Crystal & Space group & Functional & Result \\
\hline
Mn2PdPt5 & Pbam & DFT (r2SCAN) & V$_{zz}$ at the Mn nucleus -0.18 ×10²¹ V/m²; EFG asymmetry parameter η at the Mn site 0.76; absolute value of the nuclear quadrupole coupling constant of manganese 1.44 MHz; max. NQR freq. (Mn) 0.396 MHz; EFG asymmetry parameter η at the Pd site 0.48 \\
2H-WTe$_{2}$ & - & r2SCAN+rVV10 & V$_{zz}$ at the W nucleus -19.9 ×10²¹ V/m²; EFG asymmetry parameter η at the W site 0.00; V$_{zz}$ at the Te nucleus -16.8 ×10²¹ V/m²; EFG asymmetry parameter η at the Te site 0.00 \\
HfMo2Be9 & R-3m & DFT (r2SCAN) & V$_{zz}$ at the Hf nucleus -14.7 ×10²¹ V/m²; EFG asymmetry parameter η at the Hf site 0.00; absolute value of the nuclear quadrupole coupling constant of hafnium 1196 MHz; max. NQR freq. (Hf) 256 MHz; V$_{zz}$ at the Mo nucleus 4.09 ×10²¹ V/m²; EFG asymmetry parameter η at the Mo site 0.00 \\
TbCo9Si4 & I4/mcm, No. 140 & DFT (r2SCAN) & V$_{zz}$ at the Si nucleus -2.07 ×10²¹ V/m²; EFG asymmetry parameter η at the Si site 0.73 \\
La$_{3}$MgIr$_{2}$ & Ibam & DFT (r2SCAN) & V$_{zz}$ at the Mg nucleus -3.50 ×10²¹ V/m²; EFG asymmetry parameter η at the Mg site 0.09; absolute value of the nuclear quadrupole coupling constant of magnesium 16.8 MHz; max. NQR freq. (Mg) 5.04 MHz \\
Ca$_{2}$Pt$_{4}$CuGe$_{3}$ & P-4m2 & DFT (r2SCAN) & V$_{zz}$ at the Ca nucleus 1.09 ×10²¹ V/m²; EFG asymmetry parameter η at the Ca site 0.08; absolute value of the nuclear quadrupole coupling constant of calcium 1.08 MHz; max. NQR freq. (Ca) 0.231 MHz; V$_{zz}$ at the Cu nucleus -0.17 ×10²¹ V/m²; EFG asymmetry parameter η at the Cu site 0.00 \\
NpTaO$_{6}$ & C2/m & DFT (r2SCAN) & V$_{zz}$ at the Np nucleus 2.88 ×10²¹ V/m²; EFG asymmetry parameter η at the Np site 0.21; V$_{zz}$ at the Ta nucleus -0.94 ×10²¹ V/m²; EFG asymmetry parameter η at the Ta site 0.17; absolute value of the nuclear quadrupole coupling constant of tantalum 72.0 MHz; max. NQR freq. (Ta) 15.4 MHz \\
CeCoGe$_{2}$ & Cmcm & DFT (r2SCAN) & V$_{zz}$ at the Co nucleus -2.19 ×10²¹ V/m²; EFG asymmetry parameter η at the Co site 0.25; absolute value of the nuclear quadrupole coupling constant of cobalt 22.3 MHz; max. NQR freq. (Co) 4.74 MHz \\
Y$_{3}$AsSe$_{2}$ & P-3m1 & DFT (r2SCAN) & V$_{zz}$ at the As nucleus 1.42 ×10²¹ V/m²; EFG asymmetry parameter η at the As site 0.00; absolute value of the nuclear quadrupole coupling constant of arsenic 10.7 MHz; max. NQR freq. (As) 5.34 MHz; V$_{zz}$ at the Se nucleus -0.70 ×10²¹ V/m²; EFG asymmetry parameter η at the Se site 0.00 \\
SmBiW$_{2}$O$_{9}$ & Pnma & DFT (r2SCAN) & V$_{zz}$ at the Bi nucleus -39.1 ×10²¹ V/m²; EFG asymmetry parameter η at the Bi site 0.49; absolute value of the nuclear quadrupole coupling constant of bismuth 399 MHz; max. NQR freq. (Bi) 65.2 MHz \\
K2Cu2HgCl6 & C2/m & r2SCAN+rVV10 & V$_{zz}$ at the K nucleus -0.75 ×10²¹ V/m²; EFG asymmetry parameter η at the K site 0.40; absolute value of the nuclear quadrupole coupling constant of potassium 1.10 MHz; max. NQR freq. (K) 0.564 MHz; V$_{zz}$ at the Cu nucleus 11.0 ×10²¹ V/m²; EFG asymmetry parameter η at the Cu site 0.06 \\
Mg$_{2}$OsH$_{6}$ & Fm-3m & DFT (r2SCAN) & V$_{zz}$ at the Mg nucleus 0.00 ×10²¹ V/m²; V$_{zz}$ at the Os nucleus 0.00 ×10²¹ V/m²; V$_{zz}$ at the H nucleus 1.17 ×10²¹ V/m²; EFG asymmetry parameter η at the H site 0.00; absolute value of the nuclear quadrupole coupling constant of hydrogen 0.081 MHz; max. NQR freq. (H) 0.060 MHz \\
K$_{2}$NaBiSb$_{2}$ & Ibam & r2SCAN+rVV10 & V$_{zz}$ at the Sb nucleus -26.9 ×10²¹ V/m²; EFG asymmetry parameter η at the Sb site 0.82; absolute value of the nuclear quadrupole coupling constant of antimony 353 MHz; max. NQR freq. (Sb) 96.2 MHz \\
Ba$_{2}$TiO$_{3}$F & P4/nmm & r2SCAN+U & V$_{zz}$ at the Ti nucleus -7.69 ×10²¹ V/m²; EFG asymmetry parameter η at the Ti site 0.55; absolute value of the nuclear quadrupole coupling constant of titanium 45.9 MHz; max. NQR freq. (Ti) 9.54 MHz; V$_{zz}$ at the F nucleus 0.65 ×10²¹ V/m²; EFG asymmetry parameter η at the F site 0.28 \\
C22H27Cl2NSn & C2 & r2SCAN+rVV10 & V$_{zz}$ at the N nucleus 0.26 ×10²¹ V/m²; EFG asymmetry parameter η at the N site 0.33; absolute value of the nuclear quadrupole coupling constant of nitrogen 0.127 MHz; max. NQR freq. (N) 0.106 MHz; V$_{zz}$ at the Sn nucleus 39.5 ×10²¹ V/m²; EFG asymmetry parameter η at the Sn site 0.07 \\
Zr$_{4}$RhPd & P4/mcc & DFT (r2SCAN) & V$_{zz}$ at the Zr nucleus 7.56 ×10²¹ V/m²; EFG asymmetry parameter η at the Zr site 0.86; absolute value of the nuclear quadrupole coupling constant of zirconium 32.2 MHz; max. NQR freq. (Zr) 8.70 MHz; V$_{zz}$ at the Rh nucleus -8.83 ×10²¹ V/m²; EFG asymmetry parameter η at the Rh site 0.00 \\